formula & space group & functional & remark & Pugh's ductility index (B/G) & speed of sound (longitudinal) [km/s] & v$_{t}$ [km/s] & mean sound speed [km/s] & characteristic Debye temperature Θ [K] & minimum lattice thermal conductivity κ$_{min}$ [W/mK] \\
\hline
Sc$_{4}$ZrP$_{5}$ & No. 71 & r²SCAN & metallic, and in good metals electrons carry most of the heat & 1.44 & 7.50 & 4.50 & 4.98 & 559 & 1.3 \\
ZrTi$_{4}$In & No. 65 & r²SCAN & metallic, and in good metals electrons carry most of the heat & 2.46 & 5.16 & 2.65 & 2.97 & 331 & 0.82 \\
Ta$_{4}$Nb$_{3}$W$_{2}$ & No. 12 & r²SCAN & metallic, and in good metals electrons carry most of the heat & 3.72 & 4.48 & 1.99 & 2.25 & 258 & 0.70 \\
Sr2CuO2Br & R-3m & r²SCAN & - & 2.61 & 4.29 & 2.16 & 2.42 & 256 & 0.60 \\
Y$_{4}$FeZn & No. 15 & r²SCAN & metallic, and in good metals electrons carry most of the heat & 2.41 & 3.79 & 1.96 & 2.19 & 220 & 0.49 \\
Zr5P2Te4 & R-3m & r2SCAN+rVV10 & metallic, and in good metals electrons carry most of the heat & 1.69 & 4.09 & 2.36 & 2.62 & 272 & 0.60 \\
MgZn2-type TmRu$_{2}$ & - & r²SCAN & metallic, and in good metals electrons carry most of the heat & 4.26 & 4.52 & 1.91 & 2.16 & 250 & 0.70 \\
Ca$_{2}$Au$_{3}$ZnAl$_{4}$ & No. 115 & r²SCAN & metallic, and in good metals electrons carry most of the heat & 3.19 & 4.12 & 1.94 & 2.18 & 240 & 0.61 \\
Ta$_{3}$Te$_{4}$S$_{2}$ & No. 12 & r2SCAN+rVV10 & metallic, and in good metals electrons carry most of the heat & 1.39 & 2.87 & 1.74 & 1.92 & 195 & 0.41 \\
Pd$_{3}$AuSn$_{2}$ & No. 164 & r²SCAN & metallic, and in good metals electrons carry most of the heat & 6.61 & 3.71 & 1.32 & 1.50 & 172 & 0.53 \\
VFe6Si5 & Immm & r²SCAN & metallic, and in good metals electrons carry most of the heat & 1.61 & 8.03 & 4.68 & 5.19 & 707 & 2.0 \\
SbOF & Pbca & r2SCAN+rVV10 & - & 1.56 & 3.19 & 1.88 & 2.08 & 245 & 0.61 \\
Mn$_{3}$Pd$_{12}$Bi & No. 123 & r²SCAN & metallic, and in good metals electrons carry most of the heat & 2.98 & 4.53 & 2.18 & 2.45 & 293 & 0.80 \\
C$_{12}$H$_{8}$Eu$_{2}$N$_{4}$O$_{14}$ & No. 15 & r2SCAN+rVV10 & - & 1.88 & 4.22 & 2.36 & 2.62 & 349 & 0.99 \\
Mg$_{7}$Ga$_{3}$ & No. 12 & r²SCAN & metallic, and in good metals electrons carry most of the heat & 2.38 & 4.83 & 2.51 & 2.80 & 308 & 0.74 \\
V$_{2}$CrCo$_{3}$Ga$_{2}$ & No. 224 & r²SCAN & metallic, and in good metals electrons carry most of the heat & 1.77 & 6.43 & 3.65 & 4.06 & 529 & 1.5 \\
ZnTiO3 & P-1 & r²SCAN & - & 2.47 & 5.14 & 2.63 & 2.95 & 363 & 0.99 \\
Ba$_{12}$Pd$_{6}$Bi & No. 204 & r²SCAN & metallic, and in good metals electrons carry most of the heat & 1.73 & 2.42 & 1.38 & 1.53 & 134 & 0.25 \\
ScZr$_{2}$InC & No. 123 & r²SCAN & metallic, and in good metals electrons carry most of the heat & 1.41 & 6.32 & 3.82 & 4.22 & 472 & 1.1 \\
MgInSn3 & Ama2 & r²SCAN & metallic, and in good metals electrons carry most of the heat & 3.38 & 3.09 & 1.42 & 1.60 & 155 & 0.35 \\
HfRuAl$_{3}$ & No. 221 & r²SCAN & metallic, and in good metals electrons carry most of the heat & 2.05 & 5.79 & 3.15 & 3.51 & 414 & 1.1 \\
MnAlSi & P4/nmm & r²SCAN & - & 1.65 & 7.46 & 4.32 & 4.80 & 593 & 1.5 \\
TcC3O3Cl & I-43m & r2SCAN+rVV10 & - & 1.81 & 3.02 & 1.70 & 1.89 & 223 & 0.56 \\
LuPtAl & No. 62 & r²SCAN & metallic, and in good metals electrons carry most of the heat & 2.98 & 4.01 & 1.93 & 2.17 & 243 & 0.62 \\